Simulation summary

Task: estimate the r2SCAN result for tetragonal MgRh2PtB [P4/mmm].
Answer: bare plasma frequency ωpl 3.94 eV, root-mean-square Fermi velocity 3.39 ×10⁵ m/s, bulk resistivity × electron mean free path 11.8 ×10⁻¹⁶ Ω m², smallest intraband plasma frequency 3.55 eV, plasma frequency along the direction where it is highest 4.12 eV and ρλ product along the best axis 10.8 ×10⁻¹⁶ Ω m²

Task: estimate the r2SCAN+rVV10 result for Ba3Sb2S7 [C2/c] (at 600 K).
Answer: cubic force at classical thermal amplitudes (% of harmonic) 29, 4ph percentage of the scattering rate of heat-carrying modes 9 and coherence contribution to lattice thermal conductivity in percent 33

Task: estimate the SCAN+rVV10 result for the P_C defect (next to 3 V and 3 Zr) in trigonal Zr3VIn2C2 [P3m1] (1 out of 8).
Answer: DOS spin polarization near EF -1.37 % and largest local spin magnetic moment μ_spin 1.548 μB

Q: What does r2SCAN+rVV10 give for rhombohedral KTlAl2Br8 [R-3]?
A: The Al–Br nearest-neighbor distance is 2.29 Å, the K–Br nearest-neighbor distance is 3.30 Å and the Tl–Br nearest-neighbor distance is 3.58 Å.

Task: estimate the r2SCAN with spin–orbit coupling result for mobile electrons in rhombohedral UO2F2 [R-3m] (remark: The electrons are so heavy that they may hop rather than move in bands, which the calculation assumes).
Answer: maximum PF/τ at 300 K 9.1 ×10¹⁰ W/(m K² s), maximum PF/τ at 600 K 8.7 ×10¹⁰ W/(m K² s) and maximum PF/τ at 900 K 7.2 ×10¹⁰ W/(m K² s)

Q: What does r2SCAN give for hexagonal RbTe2O6 [P63mc]?
A: The B0 is 82 GPa.

Q: What does PBEsol give for the C_P defect (next to 2 Pd and 2 Si) in orthorhombic PdSi2P3 [Imm2] (1 out of 15)?
A: The ΔE_sub is 1.8 eV.

Q: What does r2SCAN+rVV10 with HSE06 band edges give for the V_Mg defect in monoclinic Ca5MgTe6 [C2/m] (growth conditions giving the lowest defect formation energy)?
A: The formation energy (charge +2, Fermi level at VBM) is 1.88 eV, the formation energy (charge -1, Fermi level at VBM) is 2.24 eV and the formation energy (charge -2, Fermi level at VBM) is 2.64 eV.